Computed values

At the GGA-PBEsol level, HfZrGe2 [R-3m] (remark: without LO-TO splitting) shows a highest zone-center phonon frequency of 246 cm-1.
At the HSE level, Tm3YO6 [Pm] shows a density of 8.75 g/cm³ and an energy above competing phases of 47 meV/atom.